Computed values

Compound	Symmetry	Method	Result
SrTeO3	P21/c	DFT-HSE06	theoretical minimum vertical gap between the valence and conduction bands 5.11 eV
AlFeAg2O4	P-3m1	DFT-HSE06	theoretical minimum vertical gap between the valence and conduction bands 2.60 eV
Ta2Ca3O8	Cmce	DFT-HSE06	theoretical minimum vertical gap between the valence and conduction bands 6.14 eV; theoretical energy gap including spin-orbit interaction 6.13 eV; theoretical smallest direct gap including spin–orbit coupling (SOC) 6.13 eV
melilite-type Eu2P3N7	-	DFT-HSE06	theoretical minimum vertical gap between the valence and conduction bands 2.01 eV